DFT results

PET-OMat-S (machine-learned potential) run on NbMoN2 [P-3m1] finished: volume of the conventional unit cell (4 atoms) = 42.25 Å³
r2SCAN+rVV10 run on CdHgI4 [P-4m2] finished: volume of the conventional unit cell = 244.5 Å³, number of formula units Z = 1, volume per atom = 40.76 Å³